Simulation summary

## barium hydroxide bromide (Ba(OH)Br) (#62)
HSE06 hybrid DFT results
calculated band gap: 5.75 eV

## Co$_{10}$Ge$_{3}$Si$_{7}$ (#26), (100) surface
r2SCAN meta-GGA results
remark: on the second side of (100), O next to Co, H to Ge
barrier to splitting adsorbed H2O in r2SCAN: 0.84 eV
barrier to splitting gaseous H2O in r2SCAN: 0.25 eV
energy of H2O's fragments side by side in r2SCAN: -0.56 eV
transition-state energy for splitting H2O in r2SCAN: 0.25 eV

## M-fergusonite thulium orthoniobate
r2SCAN meta-GGA results
elastic constant (C11): 255 GPa
elastic constant (C12): 86.2 GPa
elastic constant (C13): 174 GPa
elastic constant (C22): 253 GPa
elastic constant (C23): 88.4 GPa
elastic constant (C33): 288 GPa

## Sc$_{6}$C$_{2}$NS$_{3}$ (#12)
r2SCAN meta-GGA results
bulk modulus: 138 GPa

## AsO2 (P-1)
r2SCAN+rVV10 results
elastic constant (C45): 9.1 GPa
elastic constant (C46): -4.7 GPa
elastic constant (C56): -9.2 GPa

## ZrTa$_{2}$N (#139)
Meep, on r2SCAN results
wire-grid extinction ratio at 365 nm: 28.5 dB
wire-grid transmittance at 365 nm: 65 %

## K$_{4}$ICl$_{7}$ (#1)
r2SCAN meta-GGA results
shear modulus (Hill average): 5.01 GPa
Young's modulus (Hill average): 13.10 GPa
highest zone-centre vibration of the computed cell: 358.6 cm⁻¹
energy of mixing from KCl2 and KI2 in the C2/m structure: 56.36 meV/atom
Poisson's ratio (Hill average): 0.308
longitudinal speed of sound in a polycrystal: 2.914 km/s

## K2UF6 (P-62m), (10-11) surface
r2SCAN+rVV10 results
surface energy: 0.54 J/m2

## Zn2OSe (I-42d)
r2SCAN shifted to the HSE06 gap results
refractive index at long wavelengths: 2.38
electronic permittivity: 5.65
refractive index at 589 nm: 2.61
birefringence at long wavelengths: 0.000
birefringence at 589 nm: 0.038
onset of direct absorption at 1 per μm: 1.91 eV

## MnTi$_{3}$S$_{8}$ (#166)
r2SCAN+rVV10 results
energy of formation: -1.31 eV/atom

## Co2H (P-3m1)
r2SCAN meta-GGA results
density: 8.51 g/cm³
cohesive energy: 3.87 eV/atom
states at Fermi level: 0.55 per eV per atom

## LaCoP (P63/mmc)
r2SCAN meta-GGA results
shear modulus: 46.0 GPa
Young's modulus: 121 GPa
Poisson ratio: 0.31
density: 6.63 g/cm³
hydrostatic bulk modulus: 107 GPa
universal anisotropy index: 0.08